Computed values

rVV10 predicts that NiRe₂O₈ (P3̄m1, trigonal) (+2% biaxial strain in the (0001) plane) (remark: without LO-TO splitting) has an ω_max(Γ) of 969 cm-1. SevenNet-0 (machine-learned potential) gives a neutral missing tungsten atom (site 2 of 6) in ZrTaW₁₄ (Cmmm, orthorhombic) (32-atom cell, from the pure elements) a formation energy of 2.76 eV. PET-OMat-S (machine-learned potential) gives Ti₂IrSi₃ (P4/mmm, tetragonal) a polycrystalline shear modulus in the Voigt-Reuss-Hill approximation of 33.09 GPa, a Hill Young's modulus EH of 92.84 GPa, a stiffness matrix element C11 of 260.2 GPa, a stiffness matrix element C12 of 77.74 GPa, a stiffness matrix element C13 of 129.0 GPa and a stiffness matrix element C33 of 246.1 GPa. r2SCAN predicts that CsCe₁₂O₂₄ (R3̄, rhombohedral) (remark: the magnetic order is undecided) has a magnetic moment per atom of 0.03 μ_B/atom.